Simulation summary

compound, space group, theory, result
GaAuMg2, #11, DFT (r2SCAN), "ħω_p (intraband, unscreened) 6.49 eV; lowest principal unscreened plasma frequency 5.15 eV; lowest-energy plasmon 12.99 eV; localised surface plasmon Q factor (−ε_1/ε_2) for 633 nm light 0.45; solar absorptivity of the opaque material 28 %; T_lum (film thickness 10 nm) 22 %"
Cu2LiGe, #225, DFT (r2SCAN), "ħω_p (intraband, unscreened) 7.70 eV; lowest-energy plasmon 2.12 eV; width Δ(ħω) of the transparency band above the plasmon 0.09 eV; localised surface plasmon Q factor (−ε_1/ε_2) for 633 nm light 3.3; solar absorptivity of the opaque material 29 %; T_lum (film thickness 10 nm) 76 %"
SnZn4Rh5, #123, DFT (r2SCAN), "ħω_p (intraband, unscreened) 5.23 eV; lowest principal unscreened plasma frequency 4.24 eV; lowest-energy plasmon 18.61 eV; localised surface plasmon Q factor (−ε_1/ε_2) for 633 nm light 0.11; solar absorptivity of the opaque material 40 %; T_lum (film thickness 10 nm) 27 %"
Ca4BaGe3, #123, DFT (r2SCAN), "ħω_p (intraband, unscreened) 1.39 eV; lowest principal unscreened plasma frequency 0.90 eV; lowest-energy plasmon 11.31 eV; solar absorptivity of the opaque material 63 %; T_lum (film thickness 10 nm) 35 %; hyperbolic spectral bandwidth Δ(ħω) 0.00 eV"
Al5Zn2Ag5, #12, DFT (r2SCAN), "ħω_p (intraband, unscreened) 5.95 eV; lowest principal unscreened plasma frequency 5.20 eV; lowest-energy plasmon 12.58 eV; localised surface plasmon Q factor (−ε_1/ε_2) for 633 nm light 0.99; solar absorptivity of the opaque material 20 %; T_lum (film thickness 10 nm) 14 %"
ZrLiP, #139, DFT (r2SCAN), "ħω_p (intraband, unscreened) 3.94 eV; lowest principal unscreened plasma frequency 3.10 eV; lowest-energy plasmon 17.97 eV; solar absorptivity of the opaque material 50 %; T_lum (film thickness 10 nm) 35 %; hyperbolic spectral bandwidth Δ(ħω) 0.00 eV"
Y6GeSi2S3, C2/m, DFT (r2SCAN), "ħω_p (intraband, unscreened) 2.46 eV; lowest principal unscreened plasma frequency 2.10 eV; lowest-energy plasmon 16.13 eV; solar absorptivity of the opaque material 60 %; T_lum (film thickness 10 nm) 43 %; hyperbolic spectral bandwidth Δ(ħω) 0.00 eV"
NiRh4Cu, P4/mmm, DFT (r2SCAN), "ħω_p (intraband, unscreened) 6.21 eV; lowest principal unscreened plasma frequency 5.48 eV; lowest-energy plasmon 8.73 eV; localised surface plasmon Q factor (−ε_1/ε_2) for 633 nm light 0.86; solar absorptivity of the opaque material 22 %; T_lum (film thickness 10 nm) 13 %"
Ir3Dy2Ge5, #72, DFT (r2SCAN), "ħω_p (intraband, unscreened) 2.58 eV; lowest principal unscreened plasma frequency 2.50 eV; lowest-energy plasmon 18.21 eV; solar absorptivity of the opaque material 52 %; T_lum (film thickness 10 nm) 32 %; hyperbolic spectral bandwidth Δ(ħω) 0.00 eV"
ordered W0.25Mo0.75B, #38, DFT (r2SCAN), "ħω_p (intraband, unscreened) 6.51 eV; lowest principal unscreened plasma frequency 6.00 eV; localised surface plasmon Q factor (−ε_1/ε_2) for 633 nm light 0.48; solar absorptivity of the opaque material 34 %; T_lum (film thickness 10 nm) 23 %; hyperbolic spectral bandwidth Δ(ħω) 0.00 eV"
Ga5Ru2La, #71, DFT (r2SCAN), "ħω_p (intraband, unscreened) 3.98 eV; lowest principal unscreened plasma frequency 3.01 eV; lowest-energy plasmon 14.09 eV; localised surface plasmon Q factor (−ε_1/ε_2) for 633 nm light 0.16; solar absorptivity of the opaque material 42 %; T_lum (film thickness 10 nm) 31 %"
AuNi4Zr, #216, DFT (r2SCAN), "ħω_p (intraband, unscreened) 3.31 eV; localised surface plasmon Q factor (−ε_1/ε_2) for 633 nm light 0.46; solar absorptivity of the opaque material 37 %; T_lum (film thickness 10 nm) 24 %; absorptive part ε_2 of the interband dielectric function averaged from 800 to 2500 nm 57"
Al4Ga4Zn, #139, DFT (r2SCAN), "ħω_p (intraband, unscreened) 10.74 eV; lowest principal unscreened plasma frequency 10.52 eV; lowest-energy plasmon 14.61 eV; localised surface plasmon Q factor (−ε_1/ε_2) for 633 nm light 2.7; solar absorptivity of the opaque material 8 %; T_lum (film thickness 10 nm) 8 %"
PtNb3N, #63, DFT (r2SCAN), "ħω_p (intraband, unscreened) 3.21 eV; lowest principal unscreened plasma frequency 2.77 eV; lowest-energy plasmon 15.42 eV; solar absorptivity of the opaque material 38 %; T_lum (film thickness 10 nm) 16 %; hyperbolic spectral bandwidth Δ(ħω) 0.00 eV"
Ni4Mn, #87, DFT (r2SCAN), "ħω_p (intraband, unscreened) 5.58 eV; lowest principal unscreened plasma frequency 5.53 eV; lowest-energy plasmon 11.58 eV; localised surface plasmon Q factor (−ε_1/ε_2) for 633 nm light 0.43; solar absorptivity of the opaque material 33 %; T_lum (film thickness 10 nm) 20 %"
La6P2Te3S, C2/m, r2SCAN+rVV10, "ħω_p (intraband, unscreened) 2.91 eV; lowest principal unscreened plasma frequency 2.24 eV; lowest-energy plasmon 1.65 eV; width Δ(ħω) of the transparency band above the plasmon 0.00 eV; solar absorptivity of the opaque material 60 %; T_lum (film thickness 10 nm) 70 %"
W4NbTa4, #139, DFT (r2SCAN), "ħω_p (intraband, unscreened) 6.56 eV; lowest principal unscreened plasma frequency 6.12 eV; lowest-energy plasmon 23.74 eV; localised surface plasmon Q factor (−ε_1/ε_2) for 633 nm light 0.06; solar absorptivity of the opaque material 35 %; T_lum (film thickness 10 nm) 23 %"
Cr3HfGe2, #194, DFT (r2SCAN), "ħω_p (intraband, unscreened) 1.82 eV; lowest-energy plasmon 18.83 eV; solar absorptivity of the opaque material 46 %; T_lum (film thickness 10 nm) 19 %; hyperbolic spectral bandwidth Δ(ħω) 0.00 eV; absorptive part ε_2 of the interband dielectric function averaged from 800 to 2500 nm 30"
GaHf2N, #160, DFT (r2SCAN), "ħω_p (intraband, unscreened) 4.39 eV; lowest principal unscreened plasma frequency 3.32 eV; lowest-energy plasmon 15.60 eV; solar absorptivity of the opaque material 46 %; T_lum (film thickness 10 nm) 25 %; hyperbolic spectral bandwidth Δ(ħω) 0.00 eV"
NiSnAs, P21/c, DFT (r2SCAN), "ħω_p (intraband, unscreened) 2.44 eV; lowest principal unscreened plasma frequency 2.05 eV; lowest-energy plasmon 17.17 eV; solar absorptivity of the opaque material 41 %; T_lum (film thickness 10 nm) 15 %; hyperbolic spectral bandwidth Δ(ħω) 0.00 eV"
Hf2CAs, #194, DFT (r2SCAN), "ħω_p (intraband, unscreened) 4.51 eV; lowest principal unscreened plasma frequency 2.58 eV; lowest-energy plasmon 20.17 eV; solar absorptivity of the opaque material 52 %; T_lum (film thickness 10 nm) 33 %; hyperbolic spectral bandwidth Δ(ħω) 0.52 eV"
SrLaAuSi3, Fmmm, DFT (r2SCAN), "ħω_p (intraband, unscreened) 2.95 eV; lowest principal unscreened plasma frequency 2.46 eV; lowest-energy plasmon 13.47 eV; solar absorptivity of the opaque material 54 %; T_lum (film thickness 10 nm) 24 %; hyperbolic spectral bandwidth Δ(ħω) 0.00 eV"
ZrY2P3, #139, DFT (r2SCAN), "ħω_p (intraband, unscreened) 4.39 eV; lowest-energy plasmon 17.13 eV; solar absorptivity of the opaque material 59 %; T_lum (film thickness 10 nm) 42 %; hyperbolic spectral bandwidth Δ(ħω) 0.00 eV; absorptive part ε_2 of the interband dielectric function averaged from 800 to 2500 nm 5.0"
ZnRhNi2N, #123, DFT (r2SCAN), "ħω_p (intraband, unscreened) 4.37 eV; lowest principal unscreened plasma frequency 4.16 eV; lowest-energy plasmon 7.98 eV; localised surface plasmon Q factor (−ε_1/ε_2) for 633 nm light 0.06; solar absorptivity of the opaque material 47 %; T_lum (film thickness 10 nm) 37 %"